Computed values

r2SCAN+rVV10 run on Zn3Mn2Sb4 (No. 156) finished: conventional cell volume (Z = 8) = 1647 Å³
r2SCAN+rVV10 run on HoNaTe2 (No. 166) finished: conventional cell volume (hexagonal axes) = 368.3 Å³, number of atoms in the cell = 12
DFT (r2SCAN) run on FeNb2H2 (No. 139) finished: conventional cell volume = 106.8 Å³, number of formula units Z = 2
rVV10 run on C5H10F6N2O4S2 (P21/c) finished: conventional cell volume (Z = 4) = 1244 Å³
HSE06+D3 run on elemental fluorine (F) (No. 166) (remark: doubtful: two programs disagree under rVV10) finished: conventional cell volume (hexagonal axes, 6 atoms) = 94.83 Å³
DFT (PBE) run on Hg2AgF3 (P-3m1) finished: conventional cell volume (Z = 1) = 95.99 Å³
rev-vdW-DF2 run on Nb2WMoTe8 (Pmm2) finished: conventional cell volume (12 atoms) = 309.5 Å³
DFT (r2SCAN) run on BaNiCuSi (P-6m2) finished: conventional cell volume = 163.4 Å³, number of atoms in the cell = 8
DFT (r2SCAN) run on NiPtMo4 (No. 10) finished: conventional cell volume = 176.3 Å³, number of atoms in the cell = 12
DFT (r2SCAN) run on Sr2Pd4AsP3 (P-4m2) finished: conventional cell volume (10 atoms) = 185.7 Å³
DFT (PBE) run on AgPS3 (No. 12) finished: conventional cell volume (20 atoms) = 504.8 Å³, volume per atom = 25.24 Å³
MACE-MPA-0 (machine-learned potential) run on cadmium niobate (Cd2Nb2O7) (No. 12) finished: conventional cell volume = 359.5 Å³, number of atoms in the cell = 22
r2SCAN+D4 run on CH7N7O4 (No. 7) finished: conventional cell volume = 341.2 Å³, number of formula units Z = 2, volume per atom = 8.980 Å³
r2SCAN+rVV10 run on Ga2ZnSiS6 (No. 33) finished: conventional cell volume (40 atoms) = 840.4 Å³
SevenNet-l3i5 (machine-learned potential) run on MgLa2O2 (No. 139) finished: conventional cell volume (10 atoms) = 244.1 Å³
DFT (PBEsol) run on Pt7Si (No. 225) finished: conventional cell volume = 473.5 Å³, number of formula units Z = 4, volume per atom = 14.80 Å³
rev-vdW-DF2 run on TaS2 (Cmcm) finished: conventional cell volume = 228.8 Å³, number of atoms in the cell = 12, volume per atom = 19.06 Å³
r2SCAN+rVV10 run on MnK2Sb2Se6 (No. 12) finished: conventional cell volume (Z = 2) = 629.9 Å³, volume per atom = 28.63 Å³
hybrid DFT (HSE06) run on In2SrH2 (No. 164) finished: conventional cell volume = 98.71 Å³, number of atoms in the cell = 5
DFT (PBEsol) run on GeSi2 (No. 12) finished: conventional cell volume (Z = 4) = 250.2 Å³
r2SCANh run on potassium tribromide (KBr3) (No. 166) finished: conventional cell volume (hexagonal axes) = 561.2 Å³, number of atoms in the cell = 12
DFT (LDA) run on GaMgY (No. 129) finished: conventional cell volume = 129.3 Å³, number of atoms in the cell = 6
PET-MAD-S 1.6 (machine-learned potential) run on MoWO6 (No. 225) finished: conventional cell volume = 436.6 Å³, number of formula units Z = 4
DFT (PBEsol) run on NiCo3Ta2Si6 (No. 160) finished: conventional cell volume (hexagonal axes, 36 atoms) = 494.1 Å³
DFT (PBEsol) run on RuRb2F6 (No. 164) finished: conventional cell volume (Z = 1) = 146.0 Å³
PET-OMAD-S (machine-learned potential) run on Cu2Sr2SiGe3 (No. 38) finished: conventional cell volume = 315.1 Å³, number of formula units Z = 2, volume per atom = 19.69 Å³
DFT (r2SCAN) run on Bi2CeLi3 (No. 164) finished: conventional cell volume = 145.3 Å³, number of formula units Z = 1
DFT (PBEsol) run on InMgMn6C2 (No. 225) finished: conventional cell volume = 456.1 Å³, number of formula units Z = 4
DFT (PBE) run on PtCuPrO4 (No. 15) finished: conventional cell volume = 353.4 Å³, number of formula units Z = 4
PET-MAD-S 1.6 (machine-learned potential) run on AuSc2Si3 (No. 187) (remark: doubtful: it relaxed to a cell whose proportions differ from the given one's by over 8%) finished: conventional cell volume = 105.8 Å³, number of formula units Z = 1
DFT (PBEsol) run on CaTa2NbO8 (Cm) finished: conventional cell volume (24 atoms) = 340.7 Å³, volume per atom = 14.20 Å³
hybrid DFT (HSE06) run on CsRb2LaI6 (R3) finished: conventional cell volume (hexagonal axes) = 1728 Å³, number of atoms in the cell = 30